Simulation summary

V3O10As in P-4m2, no. 115 by Meep, on r2SCAN+U with the gap of HSE06 => wire-grid extinction ratio at 365 nm 0.9 dB, wire-grid transmittance at 365 nm 95 %